formula, symmetry, system, functional, remark, result
La2Ti3O9, C2/m, "O vacancy, site 2c at 0 0 0.5, in the growth that favours it most", r²SCAN with HSE06 band edges, "further charges may be stable; The perfect crystal gains by a distortion that a defect or a carrier set off in another calculation, so it is probably unstable at 0 K, and these numbers are for the undistorted form", defect formation energy E^f for a mid-gap Fermi level -2.99 eV
Fe2AlN3, P3m1, "neutral N vacancy, N-rich", r²SCAN+rVV10, -, ΔEf 2.31 eV
La3Pd2Al4, C2/m, -, r²SCAN, -, average volume per atom 23.6 Å3/atom
Cs4Mg3H10, Cmce, "magnesium-site lithium, 4a position, fractional coordinates 0, 0, 0, equilibrated with the crystal's decomposition phases", r²SCAN with HSE06 band edges, -, defect formation energy E^f for a mid-gap Fermi level 1.34 eV
P6_3/mmc SrCuAs(10-10)/Fddd BaAu2P4(001) junction, -, -, r²SCAN+rVV10, -, shortest interatomic distance across the interface 2.19 angstrom
Zr5SiSb3, P6_3/mcm, -, r²SCAN, -, average volume per atom 21.0 Å3/atom
Na2MgI2Br2, Cmmm, -, r²SCAN+rVV10, -, hole effective mass along the a axis 0.43 m0; hole eff. mass (c direction) 2.4 m0; effective hole mass parallel to b 42 m0
burpalite (Na2CaZrSi2O7F2), -, "sodium-site magnesium, Wyckoff position 4e at (0.11, 0.07, 0.12)", r²SCAN with HSE06 band edges, -, "ZPL (h⁺ capture at q = 0) 5.91 eV; Franck–Condon relaxation energy on hole trapping by the 0 charge state 1.34 eV; ⟨ħω⟩ (h⁺ capture, initial q = 0) 76 meV; lower limit of the Huang-Rhys parameter for hole capture at q = 0 17.6; classical barrier for nonradiative hole capture in charge state 0 3.91 eV; PL peak position for radiative hole capture by the 0 charge state 4.57 eV"
LaYGa2Al2, P-3m1, -, PBEsol, -, intrinsic resistivity at 300 K 40.1 micro-ohm cm
Zr10MnSb5, I422, -, r²SCAN, -, average Bader charge of Zr 0.96 e; average Bader charge of Mn -1.02 e; average Bader charge of Sb -1.72 e
Ta2CuGa3, P6_3/mmc, -, r²SCAN, -, formation energy from the elements -0.28 eV per atom
yttrium disulfide, P2_1/c, -, r²SCAN, -, √⟨u_a²⟩ of Y at 298 K 0.086 angstrom; √⟨u_b²⟩ of Y at 298 K 0.082 angstrom; rms thermal displacement of Y atoms parallel to c at 298 K 0.084 angstrom; √⟨u_a²⟩ of S at 298 K 0.084 angstrom; √⟨u_b²⟩ of S at 298 K 0.090 angstrom; rms thermal displacement of S atoms parallel to c at 298 K 0.085 angstrom
wurtzite GaAs, P63mc, at 600 K, r²SCAN, -, phonon frequency below which 50% of the heat is carried 63 1/cm; phonon frequency below which 90% of the heat is carried 130 1/cm
double perovskite La2NiPtO6, -, -, r²SCAN+U, -, AFM–PM transition temperature TN 18 K; T_MFA 26 K; θCW -15 K; magnon bandwidth 7.5 meV; maximum magnon propagation speed 4.3 km/s
Hg4TeSeS2, I-42m, -, HSE06, -, calculated band gap in the presence of spin-orbit coupling 0.00 eV
R-3m Bi2Te2S(0001)/R-3m Bi2Se3(0001) junction, -, -, r²SCAN+rVV10, -, interface separation energy 0.30 J m-2; shortest interatomic distance across the interface 3.77 angstrom
Ba2CuGe2O7, P-42_1m, -, MS-B86bl, -, maximum spin magnetic moment on a single atom 0.686 μ_B
LaYPd4Sn2, P-6m2, -, PBEsol+SOC, -, Tc (μ* = 0.10) 0.51 K; Tc (μ* = 0.16) 0.00 K
C18H15NO2, P-1, -, r²SCAN+rVV10, -, principal component of the electric field gradient at the nitrogen site -7.04 ×10²¹ V/m²; asymmetry parameter η of the N EFG tensor 0.04; magnitude of CQ(N) 3.48 MHz; highest NQR transition frequency for N 2.64 MHz
P-4m2 AlInAs2(100) [zincblende (110)]/P2_1/c Ba3As14(010) junction, -, -, r²SCAN+rVV10, -, interface separation energy 0.452 J m-2; shortest interatomic distance across the interface 2.41 angstrom; interfacial dipole shift -0.128 eV
Ti2TaPtN, P4/mmm, -, r²SCAN, -, magnetic moment 0.19 Bohr magnetons per atom
Ac3FeGa2O9, P-3m1, -, r²SCAN+U shifted to the HSE06 gap, -, "E_onset (direct absorption, α = 1/μm) 4.05 eV; calculated absorption onset energy minus bandgap 0.59 eV; E_onset (direct absorption, α = 10/μm) 4.58 eV; α at 589 nm (direct transitions only) 0.00 per μm; η_max of an ideal 0.5 μm thick solar cell (direct transitions only) 0.1 %"
Pd4Cu3Sb2, C2/m, -, r²SCAN, -, rigidity modulus 35.1 GPa; Young's modulus 97.6 GPa; Poisson coefficient 0.39; density 10.4 g/cc; incompressibility K 146 GPa; universal anisotropy index A^U 0.89
AuVSe3, P2/m, -, r²SCAN+rVV10, -, average volume per atom 24.1 Å3/atom